Calculated properties

| formula | space group | theory | remark | unit cell volume (8 atoms) [Å³] |
|---|---|---|---|---|
| PCl3 | P63 | r2SCAN+D3(BJ) | doubtful | 231.4 |
| CoNi4Cu3 | P2/m | hybrid DFT (HSE06) | doubtful | 94.54 |